Task: estimate the r2SCAN+rVV10 result for Tl2YScTe4 (P2/m).
Answer: nearest neighbours (Sc–Te) 2.97 Å, nearest neighbours (Y–Te) 3.06 Å and nearest neighbours (Tl–Te) 3.38 Å

Q: What does r2SCAN+rVV10 give for C14H13N3O7Zn (#2)?
A: The nearest neighbours (N–Zn) is 2.04 Å.

Task: estimate the r2SCAN result for Fe4PdPt3 (#47).
Answer: nearest neighbours (Fe–Pt) 2.67 Å and nearest neighbours (Fe–Pd) 2.68 Å

Q: What does r2SCAN give for CaRh6Ge4 (P-6m2)?
A: The nearest neighbours (Rh–Ge) is 2.46 Å and the nearest neighbours (Ca–Ge) is 3.10 Å.

Q: What does r2SCAN give for MgZn2TeO6 (C2/c)?
A: The nearest neighbours (Te–O) is 1.91 Å, the nearest neighbours (Zn–O) is 1.92 Å and the nearest neighbours (Mg–O) is 2.04 Å.

Task: estimate the r2SCAN result for Ti5Bi (#189).
Answer: nearest neighbours (Ti–Ti) 2.87 Å and nearest neighbours (Ti–Bi) 2.94 Å

Q: What does r2SCAN give for Ru2HfAl (P4/mmm)?
A: The nearest neighbours (Ru–Al) is 2.70 Å and the nearest neighbours (Ru–Hf) is 2.70 Å.

Task: estimate the r2SCAN result for YFe4Sn6 (I-42m).
Answer: nearest neighbours (Fe–Fe) 2.41 Å, nearest neighbours (Fe–Sn) 2.60 Å and nearest neighbours (Y–Sn) 3.25 Å

Task: estimate the r2SCAN result for Y12MgCo5 (#71).
Answer: nearest neighbours (Co–Co) 2.16 Å, nearest neighbours (Y–Co) 2.76 Å and nearest neighbours (Y–Mg) 3.43 Å

Q: What does r2SCAN give for RaLu2F8 (#12)?
A: The nearest neighbours (Lu–F) is 2.22 Å and the nearest neighbours (Ra–F) is 2.80 Å.

Task: estimate the r2SCAN+rVV10 result for C4H7N3O4S (#14).
Answer: nearest neighbours (H–N) 1.01 Å, nearest neighbours (H–O) 1.01 Å, nearest neighbours (C–H) 1.08 Å, nearest neighbours (C–N) 1.32 Å and nearest neighbours (O–S) 1.45 Å

Q: What does r2SCAN give for V5Cr4Au (#123)?
A: The nearest neighbours (V–Cr) is 2.50 Å and the nearest neighbours (V–Au) is 2.76 Å.

Task: estimate the r2SCAN result for Ca3Ga2Al4 (#12).
Answer: nearest neighbours (Ga–Al) 2.56 Å and nearest neighbours (Ca–Al) 3.11 Å

Task: estimate the r2SCAN result for Sc2FeRh5B2 (P4/mbm).
Answer: nearest neighbours (Rh–B) 2.18 Å, nearest neighbours (Fe–Rh) 2.60 Å and nearest neighbours (Sc–B) 2.63 Å

Task: estimate the r2SCAN result for YRuSi2 (#11).
Answer: nearest neighbours (Ru–Si) 2.33 Å and nearest neighbours (Y–Si) 2.93 Å

Q: What does r2SCAN give for Mg14NiCu (#38)?
A: The nearest neighbours (Mg–Ni) is 2.70 Å, the nearest neighbours (Mg–Cu) is 2.73 Å and the nearest neighbours (Mg–Mg) is 2.93 Å.

Task: estimate the r2SCAN result for Hf3Zr3VBi2 (#189).
Answer: nearest neighbours (Zr–V) 2.68 Å, nearest neighbours (Hf–V) 3.02 Å and nearest neighbours (Zr–Bi) 3.05 Å

Q: What does r2SCAN give for Mg5PdPt6 (Immm)?
A: The nearest neighbours (Mg–Pt) is 2.68 Å and the nearest neighbours (Mg–Pd) is 2.77 Å.

Q: What does r2SCAN give for BaAuZn2Ge (I4mm)?
A: The nearest neighbours (Zn–Ge) is 2.61 Å, the nearest neighbours (Au–Zn) is 2.66 Å and the nearest neighbours (Ba–Ge) is 3.42 Å.

Q: What does r2SCAN give for Rb2HfSi2O7 (#11)?
A: The nearest neighbours (Si–O) is 1.61 Å, the nearest neighbours (Hf–O) is 2.06 Å and the nearest neighbours (Rb–O) is 2.91 Å.

Q: What does r2SCAN give for RbPb2BiO4 (#5)?
A: The nearest neighbours (Bi–O) is 2.04 Å, the nearest neighbours (Pb–O) is 2.13 Å and the nearest neighbours (Rb–O) is 2.76 Å.

Task: estimate the r2SCAN result for LaMnN2 (P1).
Answer: nearest neighbours (Mn–N) 1.77 Å and nearest neighbours (La–N) 2.45 Å

Task: estimate the r2SCAN+rVV10 result for NaTl2In3Br6 (#12).
Answer: nearest neighbours (Na–Br) 2.91 Å, nearest neighbours (In–Br) 3.13 Å and nearest neighbours (Tl–Br) 3.23 Å

Task: estimate the r2SCAN+rVV10 result for Na3LiHf2Te6 (C2/m).
Answer: nearest neighbours (Hf–Te) 2.89 Å, nearest neighbours (Li–Te) 3.00 Å and nearest neighbours (Na–Te) 3.11 Å